Computed values

Ag<sub>2</sub>SSe<sub>3</sub>Y<sub>2</sub> [Cm] | r2SCAN meta-GGA | elastic stiffness C44 30.2 GPa | elastic stiffness C55 29.1 GPa | elastic stiffness C66 24.2 GPa | elastic stiffness C15 -0.7 GPa | elastic stiffness C25 -1.2 GPa | elastic stiffness C35 -0.8 GPa
Y3Ag2Zn4 [C2/m] | r2SCAN meta-GGA | elastic stiffness C11 115 GPa | elastic stiffness C12 58.8 GPa | elastic stiffness C13 49.3 GPa | elastic stiffness C22 138 GPa | elastic stiffness C23 59.9 GPa | elastic stiffness C33 105 GPa
ZnBeS2 [Cm] | r2SCAN meta-GGA | elastic stiffness C46 -3.4 GPa
Al<sub>6</sub>Ba<sub>2</sub>PdZn [R-3m] | r2SCAN meta-GGA | elastic stiffness C11 126 GPa | elastic stiffness C12 35.8 GPa | elastic stiffness C13 27.5 GPa | elastic stiffness C33 99.1 GPa | elastic stiffness C44 24.7 GPa | elastic stiffness C14 -8.2 GPa
MnNi<sub>5</sub>Te [P4/mmm] | r2SCAN meta-GGA | elastic stiffness C11 189 GPa | elastic stiffness C12 106 GPa | elastic stiffness C13 115 GPa | elastic stiffness C33 210 GPa | elastic stiffness C44 81.7 GPa | elastic stiffness C66 90.5 GPa
Cl<sub>2</sub>O<sub>5</sub>Sb<sub>4</sub> [P2<sub>1</sub>/c] | r2SCAN+rVV10 | elastic stiffness C44 16.4 GPa | elastic stiffness C55 23.1 GPa | elastic stiffness C66 24.1 GPa | elastic stiffness C15 1.2 GPa | elastic stiffness C25 5.9 GPa | elastic stiffness C35 -23.6 GPa
C<sub>2</sub>NO<sub>3</sub>Zr<sub>6</sub> [C2/m] | r2SCAN meta-GGA | elastic stiffness C46 30.5 GPa
Rb2CoI4 [P21/m] | r2SCAN+U+rVV10 | elastic stiffness C11 18.8 GPa | elastic stiffness C12 5.4 GPa | elastic stiffness C13 9.4 GPa | elastic stiffness C22 21.2 GPa | elastic stiffness C23 6.6 GPa | elastic stiffness C33 23.6 GPa
Bi<sub>3</sub>Nb<sub>12</sub>Sb [Pmmm] | r2SCAN meta-GGA | elastic stiffness C44 59.7 GPa | elastic stiffness C55 59.6 GPa | elastic stiffness C66 59.2 GPa
Y4GaPSe2 [P2/m] | r2SCAN meta-GGA | elastic stiffness C44 63.1 GPa | elastic stiffness C55 59.8 GPa | elastic stiffness C66 46.9 GPa | elastic stiffness C15 -14.4 GPa | elastic stiffness C25 21.4 GPa | elastic stiffness C35 1.0 GPa
Bi<sub>4</sub>CaIn<sub>3</sub> [C2/m] | r2SCAN+rVV10 | elastic stiffness C46 1.3 GPa
BaTi(AsO4)2 [C2/m] | r2SCAN meta-GGA | elastic stiffness C44 43.9 GPa | elastic stiffness C55 37.8 GPa | elastic stiffness C66 43.3 GPa | elastic stiffness C15 -17.6 GPa | elastic stiffness C25 -16.6 GPa | elastic stiffness C35 -14.1 GPa
Co<sub>6</sub>MgP<sub>4</sub> [P-6m2] | r2SCAN meta-GGA | elastic stiffness C11 371 GPa | elastic stiffness C12 122 GPa | elastic stiffness C13 151 GPa | elastic stiffness C33 329 GPa | elastic stiffness C44 85.3 GPa
Au<sub>4</sub>InSb<sub>3</sub> [Cmmm] | r2SCAN meta-GGA | elastic stiffness C11 116 GPa | elastic stiffness C12 46.7 GPa | elastic stiffness C13 100 GPa | elastic stiffness C22 167 GPa | elastic stiffness C23 46.3 GPa | elastic stiffness C33 119 GPa
CuNiPt<sub>2</sub> [R-3m] | r2SCAN meta-GGA | elastic stiffness C11 360 GPa | elastic stiffness C12 156 GPa | elastic stiffness C13 147 GPa | elastic stiffness C33 356 GPa | elastic stiffness C44 73.7 GPa | elastic stiffness C14 29.7 GPa
Ag<sub>4</sub>Sc<sub>5</sub>Zn [P4/mmm] | r2SCAN meta-GGA | elastic stiffness C11 118 GPa | elastic stiffness C12 72.1 GPa | elastic stiffness C13 73.1 GPa | elastic stiffness C33 117 GPa | elastic stiffness C44 52.9 GPa | elastic stiffness C66 52.3 GPa
Ca<sub>8</sub>P<sub>5</sub>Se [I-4] | r2SCAN meta-GGA | elastic stiffness C16 -1.1 GPa
Ga<sub>2</sub>MoNb<sub>2</sub> [P4/mbm] | r2SCAN meta-GGA | elastic stiffness C11 268 GPa | elastic stiffness C12 193 GPa | elastic stiffness C13 129 GPa | elastic stiffness C33 291 GPa | elastic stiffness C44 145 GPa | elastic stiffness C66 110 GPa
Cu2InO4 [I41/a] | r2SCAN meta-GGA | elastic stiffness C16 19.9 GPa
HfO<sub>6</sub>PtSr<sub>2</sub> [P2<sub>1</sub>/c] | r2SCAN meta-GGA | elastic stiffness C46 -4.5 GPa
F<sub>3</sub>KSn [P-1] | r2SCAN meta-GGA | elastic stiffness C44 10.1 GPa | elastic stiffness C55 8.5 GPa | elastic stiffness C66 7.9 GPa | elastic stiffness C14 -0.8 GPa | elastic stiffness C15 0.7 GPa | elastic stiffness C16 -1.4 GPa
Ga<sub>4</sub>IrMg [Pmma] | r2SCAN meta-GGA | elastic stiffness C44 34.6 GPa | elastic stiffness C55 49.7 GPa | elastic stiffness C66 47.7 GPa
C40H24F4N2O8Rh2 [P-1] | r2SCAN+rVV10 | elastic stiffness C11 37.0 GPa | elastic stiffness C12 4.2 GPa | elastic stiffness C13 4.7 GPa | elastic stiffness C22 14.8 GPa | elastic stiffness C23 6.7 GPa | elastic stiffness C33 15.9 GPa
NaO<sub>4</sub>PbRb<sub>3</sub> [P2<sub>1</sub>/c] | r2SCAN meta-GGA | elastic stiffness C11 54.4 GPa | elastic stiffness C12 22.6 GPa | elastic stiffness C13 23.9 GPa | elastic stiffness C22 48.9 GPa | elastic stiffness C23 23.1 GPa | elastic stiffness C33 65.9 GPa
CaNNiP [P4/nmm] | r2SCAN meta-GGA | elastic stiffness C11 213 GPa | elastic stiffness C12 78.0 GPa | elastic stiffness C13 82.2 GPa | elastic stiffness C33 281 GPa | elastic stiffness C44 80.1 GPa | elastic stiffness C66 54.5 GPa
In<sub>2</sub>O<sub>6</sub>Te [Pnnm] | r2SCAN meta-GGA | elastic stiffness C44 67.3 GPa | elastic stiffness C55 48.3 GPa | elastic stiffness C66 48.8 GPa
C7H3KN2O6 [C2/c] | r2SCAN+rVV10 | elastic stiffness C11 18.2 GPa | elastic stiffness C12 7.1 GPa | elastic stiffness C13 14.2 GPa | elastic stiffness C22 52.5 GPa | elastic stiffness C23 19.1 GPa | elastic stiffness C33 33.7 GPa
CoHfV [Amm2] | r2SCAN meta-GGA | elastic stiffness C11 277 GPa | elastic stiffness C12 112 GPa | elastic stiffness C13 135 GPa | elastic stiffness C22 224 GPa | elastic stiffness C23 119 GPa | elastic stiffness C33 223 GPa
GaIn [P2<sub>1</sub>/m] | r2SCAN meta-GGA | elastic stiffness C11 72.1 GPa | elastic stiffness C12 43.5 GPa | elastic stiffness C13 33.9 GPa | elastic stiffness C22 59.7 GPa | elastic stiffness C23 37.5 GPa | elastic stiffness C33 80.4 GPa
C<sub>3</sub>OS<sub>2</sub>Y<sub>6</sub> [C2/m] | r2SCAN meta-GGA | elastic stiffness C11 225 GPa | elastic stiffness C12 51.7 GPa | elastic stiffness C13 63.4 GPa | elastic stiffness C22 236 GPa | elastic stiffness C23 64.9 GPa | elastic stiffness C33 215 GPa
Ag<sub>2</sub>F<sub>6</sub>PdZn [P2<sub>1</sub>/c] | r2SCAN meta-GGA | elastic stiffness C44 19.8 GPa | elastic stiffness C55 32.3 GPa | elastic stiffness C66 16.7 GPa | elastic stiffness C15 29.9 GPa | elastic stiffness C25 16.0 GPa | elastic stiffness C35 7.6 GPa
CuNiAsS2 [Cmc21] | r2SCAN meta-GGA | elastic stiffness C44 22.7 GPa | elastic stiffness C55 46.6 GPa | elastic stiffness C66 47.7 GPa